First-principles data

SrTaO2N (Ama2, No. 40) by r2SCAN shifted to the HSE06 gap -> calculated E_onset − Eg 0.18 eV, E_onset (direct absorption, α = 10/μm) 3.13 eV, 589 nm absorption coefficient due to k-conserving transitions 0.00 per μm, ideal PCE at 0.5 μm absorber thickness (direct transitions only) 15.3 %
PrBiCu2O2S2 (P4mm, No. 99) by r2SCAN shifted to the HSE06 gap (remark: 4f levels left out) -> calculated E_onset − Eg 0.04 eV, E_onset (direct absorption, α = 10/μm) 2.85 eV, 589 nm absorption coefficient due to k-conserving transitions 2.8 per μm, ideal PCE at 0.5 μm absorber thickness (direct transitions only) 28.8 %
YAgSnS3 (Pnma, No. 62) by r2SCAN shifted to the HSE06 gap -> calculated E_onset − Eg 0.06 eV, E_onset (direct absorption, α = 10/μm) 2.67 eV, 589 nm absorption coefficient due to k-conserving transitions 3.0 per μm, ideal PCE at 0.5 μm absorber thickness (direct transitions only) 22.7 %
GaIrSe3 (Pnma) by r2SCAN shifted to the HSE06 gap -> calculated E_onset − Eg 0.25 eV, E_onset (direct absorption, α = 10/μm) 2.77 eV, 589 nm absorption coefficient due to k-conserving transitions 0.00 per μm, ideal PCE at 0.5 μm absorber thickness (direct transitions only) 11.5 %